Calculated properties

- Ca5Al2P6 (Pbam), S on P's site, site 4h at 0.16 0.1 0.5: r²SCAN with HSE06 band edges no. of unpaired e⁻ (charge +1) 0.00, no. of unpaired e⁻ (charge 0) 1, no. of unpaired e⁻ (charge -1) 0.00
- SnInIrBa (R3m), Sn-119 Mossbauer data: DFT-r2SCAN Sn Mössbauer isomer shift with respect to CaSnO₃ or SnO₂ 1.84 mm/s, quadrupolar splitting for Sn -1.27 mm/s, EFG tensor eigenvalue Vzz for Sn 15.3 ×10²¹ V/m², asymmetry parameter of the electric field gradient at Sn 0.00
- PdP₂O₆ (Pmna): DFT-r2SCAN modulus of rigidity 19.6 GPa, Young's modulus (Y) 49.7 GPa, Poisson's ratio 0.27, volumetric mass density 3.59 g/cm³, K 27.8 GPa, universal elastic anisotropy index 3.7
- Ag4RhF7 (F-43m): DFT-r2SCAN Tr(ε∞)/3 3.47
- Sc4RhZn2Al (R-3m): DFT-r2SCAN 3p orbital population per Al atom (occupied states) 2.9, Al 3p-band center vs. EF (occupied states) -2.32 eV
- Hf2TeSe (Pc): DFT (LDA) ΔHf -0.91 eV per atom
- Fe₂Ba₂O₅ (Imma): DFT-HSE06 calculated band-gap energy 3.17 eV
- CuRhSrSi₂ (I4̄m2): DFT-r2SCAN bulk elastic modulus 94 GPa
- SnLa₂SrO₆ (R3): DFT-r2SCAN ΔHf -3.01 eV per atom
- BaSbSe2F (P-1): r²SCAN+rVV10 rms displacement of Se along the a axis at 298 K 0.122 Å, square root of the b-axis mean-square displacement of Se at 298 K 0.130 Å, u_rms of Se along c at 298 K 0.155 Å, rms displacement of F along the a axis at 298 K 0.116 Å, square root of the b-axis mean-square displacement of F at 298 K 0.117 Å, u_rms of F along c at 298 K 0.133 Å
- AlInCdTe₄ (I4̄), constrained to the ZnInAlTe₄ lattice: PET-MAD-S 1.6 (machine-learned potential) (remark: without LO-TO splitting) highest optical phonon frequency at Γ 322 cm^-1
- ZrNp₃P₄ (Cmmm): DFT-r2SCAN product of resistivity and electron mean free path along the least favourable axis 26.9 ×10⁻¹⁶ Ω m², current spin polarisation P -44 %
- AcCsSeTe (R3m), -2.4% strain along [0001], no Poisson relaxation: TASK calculated minimum direct band gap 3.752 eV
- 4H-SiC (P63mc), B on C's site next to interstitial F: DFT-HSE06 (2+/+) CTL above the VBM 0.36 eV, (2+/+) CTL below the CBM 2.78 eV, (+/0) CTL above the VBM 0.52 eV, (+/0) CTL below the CBM 2.62 eV, (0/2-) CTL above the VBM 2.19 eV, (0/2-) CTL below the CBM 0.95 eV
- CsMnCmSe₃ (Cmcm): r²SCAN+rVV10 shifted to the HSE06 gap threshold energy for direct absorption of 1 per micrometer 3.08 eV, calculated E_onset − Eg 0.16 eV, threshold energy for direct absorption of 10 per micrometer 3.17 eV, coefficient of direct absorption for 589 nm light 0.00 per μm, ideal solar conversion efficiency of a 0.5 micron thick PV cell without phonon-assisted absorption 3.8 %
- Ti₂Sc₂O₇ (Fd3̄m): DFT-r2SCAN calculated lowest direct bandgap 2.81 eV